Crystal  Space group  Functional  Result
Zn3Be2O5  P21  DFT-r2SCAN  unit cell volume 380.0 Å³; number of atoms in the cell 40
Heusler LiPd2Ge  Fm-3m, cubic  DFT-PBEsol  volume of the conventional unit cell (Z = 4) 214.9 Å³; volume per atom 13.43 Å³
Hf4SnS9Se  P3m1, trigonal  rev-vdW-DF2  unit cell volume (15 atoms) 336.7 Å³
HfZrO4  Pmmn, orthorhombic  PET-OMAD-S+D3(BJ) (machine-learned potential)  conventional cell volume 129.1 Å³; number of atoms in the cell 12; volume per atom 10.76 Å³
Np(BF4)3  P63/m, hexagonal  r²SCAN+U  unit cell volume (Z = 2) 416.3 Å³; volume per atom 13.01 Å³
cubic YOH  F-43m  r²SCAN+D3(BJ)  cell volume (Z = 4) 145.5 Å³; volume per atom 12.13 Å³
BaSrLaTaO6  Cm, monoclinic  MACE-MPA-0 (machine-learned potential)  unit cell volume (20 atoms) 321.7 Å³; volume per atom 16.09 Å³
Rh5PtAl6  Cmmm, orthorhombic  DFT-r2SCAN  volume of the unit cell (24 atoms) 322.1 Å³